Calculated properties

At the r²SCAN+U level, NiIrO₄ (Cmmm) shows a unit cell volume (12 atoms) of 124.3 Å³.
At the PET-OMat-S (machine-learned potential) level, Ag3Sn (I4/mmm) shows a unit cell volume of 155.6 Å³, a number of atoms in the cell of 8 and a volume per atom of 19.44 Å³.
According to r²SCAN, Ba₃Si₂S (Cmmm) has a unit cell volume of 398.8 Å³, a number of formula units Z of 2 and a volume per atom of 33.23 Å³.
At the r²SCAN+rVV10 level, KMg₃Pt₂ (P6/mmm) shows a unit cell volume of 137.9 Å³ and a number of atoms in the cell of 6.
At the PET-MAD-S 1.6 (machine-learned potential) level, Fr₃NaBrCl₃ (Amm2) shows a unit cell volume (Z = 2) of 647.3 Å³.
At the optB86b-vdW level, NH₄Cl₃ (R3m) shows a unit cell volume (hexagonal axes, 24 atoms) of 326.9 Å³.
According to GGA-PBEsol, CoCuAs (P4/nmm) has a unit cell volume of 76.53 Å³ and a number of atoms in the cell of 6.
At the r²SCAN+rVV10 level, InNbTe3 (P4/nmm) shows a unit cell volume of 290.5 Å³ and a number of atoms in the cell of 10.
At the SG4 level, Ti₂PtRhCu₂Al₂ (P4̄m2) shows a unit cell volume (Z = 1) of 111.1 Å³.
At the DFT-LDA level, Na2PtSe2 (Cmc21) shows a unit cell volume of 422.3 Å³ and a number of atoms in the cell of 20.
According to GGA-PBEsol, PbWO₄ (PWO) (Cmcm) has a unit cell volume of 334.0 Å³, a number of atoms in the cell of 24 and a volume per atom of 13.92 Å³.
At the PET-MAD-S 1.6 (machine-learned potential) level, In₄NP₃ (P3m1) shows a unit cell volume of 183.7 Å³, a number of formula units Z of 1 and a volume per atom of 22.96 Å³.
According to r²SCAN, Rb₂KWO₃F₃ (Fmm2) has a unit cell volume of 718.4 Å³ and a number of formula units Z of 4.
At the SCAN level, rhombohedral perovskite cesium germanium tribromide shows a unit cell volume (hexagonal axes) of 528.1 Å³ and a number of atoms in the cell of 15.
At the GGA-PBE level, CuAl5S8 (F-43m) shows a unit cell volume of 1009 Å³ and a number of atoms in the cell of 56.
According to HSE, Zn₅Be₃Te₈ (P4̄) has a unit cell volume of 421.0 Å³ and a number of atoms in the cell of 16.
At the r²SCAN level, alpha-cristobalite gallium phosphate shows a unit cell volume of 335.0 Å³ and a number of formula units Z of 4.
At the r²SCAN level, Y₂PtTe₂ (R3̄m) shows a unit cell volume (hexagonal axes, Z = 3) of 484.5 Å³.
According to r²SCAN, Sr2Co2N3 (Pmmm) has a unit cell volume of 104.7 Å³ and a number of atoms in the cell of 7.
According to GGA-PBE, fcc cobalt has a unit cell volume (4 atoms) of 43.40 Å³.
According to rev-vdW-DF2, As₂S₂Se (R3m) has a unit cell volume (hexagonal axes, Z = 3) of 320.7 Å³.
According to r²SCAN, SrRhGe3 (Cmmm) has a unit cell volume of 423.2 Å³ and a number of formula units Z of 4.
At the GGA-PBE level, KScTi₂O₆ (Pmm2) shows a unit cell volume (Z = 1) of 128.8 Å³.
According to PBE0, AlAsO3 (Pnma) has a unit cell volume (20 atoms) of 196.0 Å³ and a volume per atom of 9.800 Å³.